Simulation summary

1. tetragonal GaNbPt₆ [P4/mmm]: MACE-MPA-0 (machine-learned potential) cell volume V (Z = 1) 125.3 Å³
2. rhombohedral Mn₂Pd₄SbSn [R3̄m]: r2SCAN meta-GGA cell volume V (hexagonal axes) 395.5 Å³, number of atoms in the cell 24
3. K4NaCl5 [I4/m]: GGA-PBEsol cell volume V 569.1 Å³, number of atoms in the cell 20
4. BaGa2P2O7 [R32]: SevenNet-l3i5 (machine-learned potential) (remark: doubtful: the cell's symmetry or starting geometry may have kept it from a lower structure) cell volume V (hexagonal axes) 638.2 Å³, number of formula units Z 3
5. tetragonal LaMoN₂ [P4/mmm]: GGA-PBEsol (remark: doubtful: it relaxed to a cell whose proportions differ from the given one's by over 8%) cell volume V 55.84 Å³, number of formula units Z 1
6. K3RhO4 [I4/mmm]: MACE-MPA-0 (machine-learned potential) cell volume V (16 atoms) 295.7 Å³, volume per atom 18.48 Å³
7. LaCrTeO6 [P-31c]: HSE06 hybrid DFT cell volume V (Z = 2) 239.8 Å³
8. Co3Ni [P-6m2]: MACE-MPA-0 (machine-learned potential) cell volume V (Z = 1) 43.51 Å³
9. Zr6RuIn2 [P-62m]: r2SCAN meta-GGA cell volume V 197.5 Å³, number of formula units Z 1
10. tetragonal AsGaNi₆ [P4/mmm]: rev-vdW-DF2 cell volume V (8 atoms) 90.40 Å³
11. tetragonal MgP₂SZn₃ [P4/mmm]: GGA-PBE cell volume V (Z = 1) 133.6 Å³, volume per atom 19.09 Å³
12. tetragonal MgSe₂Sr [P4/mmm]: rev-vdW-DF2 cell volume V (4 atoms) 107.9 Å³, volume per atom 26.97 Å³